Q: What does r²SCAN give for Ag2CaSr3 (#12)?
A: The heat of formation is -0.19 eV/atom.

Q: What does r²SCAN+rVV10 shifted to the HSE06 gap give for AgRbS3 (#15)?
A: The calculated absorption onset relative to the band gap is 0.47 eV, the direct optical absorption onset E_onset at 10 μm⁻¹ is 2.83 eV, the optical absorption coefficient for vertical transitions at a wavelength of 589 nm is 0.00 per μm and the ideal solar cell efficiency for a 0.5 μm thick absorber with direct absorption only is 10.9 %.

Q: What does r²SCAN+rVV10 give for Gd2H2Br3Cl (#156)?
A: The average Bader volume of Gd is 15.7 Å3, the average Bader volume of H is 7.4 Å3, the average Bader volume of Br is 33.3 Å3 and the average Bader volume of Cl is 29.3 Å3.

Q: What does r²SCAN give for Sc3Pd7Si4 (C2/m) (remark: metallic, and in good metals electrons carry most of the heat)?
A: The K/μ is 2.62, the longitudinal elastic wave velocity (v_l) is 5.57 km/s, the transverse sound velocity is 2.80 km/s, the average sound speed v_avg is 3.14 km/s, the Debye temp. is 373 K and the minimum lattice thermal conductivity κ_min is 0.99 W m-1 K-1.

Task: estimate the r²SCAN+rVV10 result for Hg2TeI (#46).
Answer: average Bader volume of Hg 28.7 Å3, average Bader volume of Te 37.0 Å3 and average Bader volume of I 45.3 Å3

Q: What does r²SCAN+U give for Cr3CoY4O12 (#2)?
A: The principal EFG component V_zz at the Co site is -2.53 ×10²¹ V/m², the (V_xx − V_yy)/V_zz at the Co site is 0.84, the absolute value of eQV_zz/h at the cobalt nucleus is 25.7 MHz and the highest nuclear quadrupole resonance frequency of cobalt is 5.08 MHz.

Task: estimate the r²SCAN result for Nb5Ta3 (#123).
Answer: dip position in the reflection spectrum 580 nm and reflectance at the dip minimum 46 %

Task: estimate the HSE06 + SOC result for Si0.40625Ge0.59375/Si0.90625Sn0.09375 on Si0.5Ge0.5(001).
Answer: calculated energy gap of Si0.40625Ge0.59375 0.955 eV and calculated energy gap of Si0.90625Sn0.09375 0.839 eV

Task: estimate the vdW-DF-C09 result for Cu3In2Bi (Amm2).
Answer: V/N 19.2 A^3/atom

Task: estimate the r²SCAN+U result for V4TiMnO12 (#5).
Answer: electron DOS mass m_de 2.0 m₀, CB effective density of states at 300 K 7e+19 cm⁻³, E(next same-spin CB) − E(lowest CB) 0.09 eV, E_CBM(opposite spin) − E_CBM 0.44 eV, hole effective mass 6.0 m₀ and m_dh* 4.8 m₀

Task: estimate the r²SCAN result for RhNi2Co (#119).
Answer: magnetic moment per atom 1.13 Bohr magnetons per atom

Task: estimate the r²SCAN+U+rVV10 shifted to the HSE06 gap result for Cs2KMoBr6 (Fm-3m).
Answer: direct optical absorption onset E_onset at 10 μm⁻¹ 4.47 eV, optical absorption coefficient for vertical transitions at a wavelength of 589 nm 0.00 per μm and ideal solar cell efficiency for a 0.5 μm thick absorber with direct absorption only 0.1 %

Q: What does r²SCAN+rVV10 give for Ba2SbAt (#166)?
A: The heat of formation is -1.58 eV/atom.

Q: What does r²SCAN give for the 119Sn nuclear gamma resonance (NGR) spectrum of Nb4SnBa6O18 (#166)?
A: The Sn isomer shift δ (vs. CaSnO3 or SnO2) is 0.07 mm/s, the quadrupole splitting (QS) at the Sn site is -0.07 mm/s, the principal EFG component V_zz at the Sn site is 0.84 ×10²¹ V/m² and the (V_xx − V_yy)/V_zz at the Sn site is 0.00.

Q: What does r²SCAN+rVV10 with HSE06 band edges give for an AlB2-type YbSi2 (11-21) contact on cubic BAs (110) (remark: this method failed a lab check: a barrier's change between two metals on one substrate)?
A: The electron barrier height is 1.45 eV and the hole barrier height is 0.306 eV.

Q: What does r²SCAN give for Al2Sr2SiO7 (#4) (at a temperature of 300 K)?
A: The median phonon mean free path for heat conduction is 53 nm, the median group speed of heat-conducting phonon modes is 3.4 km/s and the median lifetime of heat-carrying phonons is 16 ps.

Task: estimate the r²SCAN shifted to the HSE06 gap result for Rb2RhTe3O12 (R-3m).
Answer: calculated absorption onset relative to the band gap 0.17 eV, direct optical absorption onset E_onset at 10 μm⁻¹ 1.85 eV and ideal solar cell efficiency for a 0.5 μm thick absorber with direct absorption only 20.2 %

Task: estimate the HSE06 result for Sc3LuS4F4 (#107).
Answer: calculated energy gap 1.74 eV

Q: What does LDA give for GeH3BCl5NSi (#11)?
A: The heat of formation is -0.90 eV/atom.

Task: estimate the r²SCAN result for LaLiGe2 (#62).
Answer: average interband ε₂ between 800 and 2500 nm 18

Q: What does r²SCAN give for HfSb (#63)?
A: The ħω_p (intraband, unscreened) is 2.28 eV, the minimum principal-axis bare plasma energy ħω_p,min is 2.20 eV, the lowest plasmon excitation energy is 17.81 eV, the fraction of incident sunlight absorbed by an opaque specimen is 50 %, the visible transmittance T_vis at a film thickness of 10 nm is 24 % and the bandwidth of hyperbolic dispersion is 0.00 eV.

Task: estimate the r²SCAN with HSE06 band edges result for Hf(i) in Hf2ON2 (#139) (remark: further charges may be stable).
Answer: charge-state transition level (4+/3+) referenced to the VBM 0.37 eV, charge-state transition level (4+/3+) under the CBM 2.65 eV, charge-state transition level (3+/2+) referenced to the VBM 1.49 eV, charge-state transition level (3+/2+) under the CBM 1.54 eV, charge-state transition level (2+/+) referenced to the VBM 2.87 eV and charge-state transition level (2+/+) under the CBM 0.15 eV

Q: What does r²SCAN+rVV10 give for perovskite LaLuO3 (100) with a cubic YPd3 (110) overlayer?
A: The shortest nearest-neighbor distance across the interface is 2.16 Å.

Task: estimate the PET-MAD-S 1.6 (machine-learned potential) result for C4Nb7Mo (P3m1).
Answer: heat of formation -0.55 eV/atom

Q: What does MS-PBEl give for AlB2-type manganese diboride (#191) (remark: not the ground state)?
A: The magnetic moment per atom is 0.65 Bohr magnetons per atom.
Experiment gives it a saturation moment per atom of 0.0833 μB (AlB2 type, bulk magnetic measurements).

Task: estimate the r²SCAN result for MgFe3Ru3P4 (P-6m2).
Answer: Fe 3d contribution to N(E_F) in states per eV per Fe atom 0.71, Ru 4d contribution to N(E_F) in states per eV per Ru atom 0.47 and P 3p contribution to N(E_F) in states per eV per P atom 0.12

Task: estimate the r²SCAN result for HP-bismuth oxide (#159) (remark: signs depend on the cell's orientation).
Answer: EO coefficient r33 9.50 pm/V, EO coefficient r51 -2.71 pm/V, EO coefficient r13 -1.89 pm/V and EO coefficient r11 0.50 pm/V

Q: What does r²SCAN give for PaRb2CsO4 (#12)?
A: The average Bader volume of Cs is 32.5 Å3, the average Bader volume of Rb is 26.7 Å3, the average Bader volume of Pa is 16.8 Å3 and the average Bader volume of O is 16.9 Å3.

Q: What does r²SCAN give for RhRuScGe (#216)?
A: The Ru–Ge nearest-neighbor distance is 2.67 Å, the Sc–Rh nearest-neighbor distance is 2.67 Å and the Sc–Ru nearest-neighbor distance is 2.67 Å.

Task: estimate the HSE06 + SOC result for positive charge carriers (holes) in BiLaO4 (#88).
Answer: maximum PF/τ at 300 K 21 ×10¹⁰ W/(m K² s), maximum PF/τ at 600 K 22 ×10¹⁰ W/(m K² s) and maximum PF/τ at 900 K 22 ×10¹⁰ W/(m K² s)

Q: What does r²SCAN+rVV10 give for amorphous 81TiO2·19Nb2O5 (remark: a learned potential made the glass; this method failed its lab check; its conductivities tend to be low)?
A: The thermal conductivity at 300 K from Allen-Feldman theory is 1.02 W m-1 K-1 and the thermal diffusivity κ/(ρc) at 300 K is 0.417 mm²/s.

Task: estimate the r²SCAN result for HfZr2Pt3Sn3 (Amm2).
Answer: lowest zone-center optical phonon frequency (negative if imaginary) -57.56 cm^-1